{"formula": "tetragonal TiVCrB₂", "sg": "#136", "xc": "r²SCAN", "shear modulus [GPa]": 204, "Young's modulus [GPa]": 484}
{"formula": "Sc2NF3", "sg": "Pn-3m", "xc": "r²SCAN", "shear modulus [GPa]": 75, "Young's modulus [GPa]": 195}
{"formula": "HoAu4", "sg": "P21/m", "xc": "PBE", "shear modulus [GPa]": 24, "Young's modulus [GPa]": 68}
{"formula": "monoclinic Al₇CrO₁₀(OH)₄", "sg": "#4", "xc": "r2SCAN+U", "shear modulus [GPa]": 150, "Young's modulus [GPa]": 363}